DFT results

At the r2SCAN level, the palladium silicide Pd3Si4 [C2/m, no. 12] (-1% (001) biaxial strain) shows a longest distance from Si to its first shell of neighbours of 2.771 Å and a strain normal to the (001) plane of 1.230 %.
At the r2SCAN level, ordered Ge1.5Si1.5C [Pmm2, no. 25] (uniaxial strain ε = -3.6% along [001]) shows a longest distance from Si to its first shell of neighbours of 2.303 Å and a mean transverse strain of 1.060 %.
At the PBEsol level, Mn5Co6Si [Immm] (+3% biaxial strain in the (001) plane) shows a longest distance from Si to its first shell of neighbours of 2.487 Å and a strain normal to the (001) plane of -2.069 %.